DFT results

crystal, symmetry, functional, result
YRhIrIn, "F-43m, #216", DFT-r2SCAN, interband ε2 (3 eV) 12; interband ε2 (5 eV) 8.5
HgAu2SnTeS3, "Cm, #8", r2SCAN+rVV10, volume 26.0 Å³ per atom
Mn2Se3, "C2/m, #12", DFT-r2SCAN, plasma frequency 2.46 eV; rms Fermi velocity 4.42 ×10⁵ m/s; resistivity times mean free path 39.9 ×10⁻¹⁶ Ω m²; lowest plasma frequency 2.02 eV; highest plasma frequency 2.79 eV; resistivity times mean free path along best axis 32.7 ×10⁻¹⁶ Ω m²
AuCd-type MoIr, -, DFT-r2SCAN, states at the Fermi level 0.65 per eV per atom
Ag2CuSn, "P4/mmm, #123", DFT-r2SCAN, density 9.548 g/cm³; mean distance to the nearest neighbour 2.849 Å; lattice constant a 4.029 Å; lattice constant c 4.263 Å; mean distance from the Ag site to its 12 nearest neighbours 2.905 Å
Zr4Zn2O, C2/m, linear response in PBEsol, electron-phonon coupling λ 0.75
Zr4FeZn3, "P4/mmm, #123", DFT-r2SCAN, resistivity times mean free path along worst axis 85.0 ×10⁻¹⁶ Ω m²
Pd3GaO6, "Cmmm, #65", DFT-r2SCAN, field gradient Vzz (Ga) 12.0 ×10²¹ V/m²; field gradient's asymmetry (Ga) 0.28; quadrupole coupling size (Ga) 49.8 MHz; highest NQR line (Ga) 25.2 MHz